Simulation summary

r2SCAN predicts that K2PdF3I (Amm2) has a formation energy of -2.09 eV/atom. r2SCAN predicts that AcH(CN2) (Cmcm) has a volume of 14.6 Å³/atom. r2SCAN gives Sr3Ga3Si2 (Cmcm) (remark: metallic, and in good metals electrons carry most of the heat) a bulk over shear modulus of 1.36, a longitudinal sound speed of 4.72 km/s, a transverse sound speed of 2.88 km/s, a mean sound speed of 3.18 km/s, a Debye temperature of 321 K and a minimum lattice thermal conductivity of 0.67 W/(m K). r²SCAN+rVV10 gives a-Hf0.72Si0.28O0.8N0.8 (remark: a learned potential made the glass) a density of 8.16 g/cm³. r2SCAN gives InP3O9 (Cc) a calculated least direct gap of 5.42 eV. AK13 predicts that Na2PtSe2 (Cmc2_1) (+2.4% uniaxial strain along [010]) has a calculated band gap of 1.72 eV. r2SCAN gives MnGaAm3S7 (P6_3) a site moments (Am) of 5.96 μB. r²SCAN+U gives CuMn(PO4)2 (P21/m) (at 300 K) a frequency below which heat is carried (50%) of 70 cm-1 and a frequency below which heat is carried (90%) of 291 cm-1. r2SCAN gives Cu6AuZn12 (R-3) a formation energy of -0.09 eV/atom. r2SCAN predicts that Ba2Sr6RhPt (Fm-3m) has a density of 4.07 g/cm³. r²SCAN + spin-orbit coupling predicts that negative charge carriers (e⁻) in Cu2CdSiTeSe3 (Cm) (remark: The undoped crystal's own electrons and holes change the coefficient by 10 μV/K or more up to 10¹⁸ per cm³ at 900 K, and the second set's often at heavier doping and lower temperature too. Those values hang on the gap, and on giving electrons and holes the same relaxation time. r2SCAN usually makes a gap too narrow. HSE06 gives these bands a gap of 1.28 eV) has a Seebeck coefficient at 900 K (doping 1e+18 per cm³) of -325 μV/K, a Seebeck coefficient at 900 K (doping 1e+19 per cm³) of -218 μV/K and a Seebeck coefficient at 900 K (doping 1e+20 per cm³) of -119 μV/K. r2SCAN gives GdPdSn (Pnma) a permittivity at 633 nm (ε1) of 0.55 and a permittivity at 633 nm (ε2) of 14.